Calculated properties

With r2SCAN, from the Fermi surface, we obtain for BaNb4O6 [P4/mmm] a mean plasma energy ħω_p of 3.22 eV.

With r2SCAN, from the Fermi surface, we obtain for LiTi₈C₇O₂ [P3̄m1] a mean plasma energy ħω_p of 2.84 eV.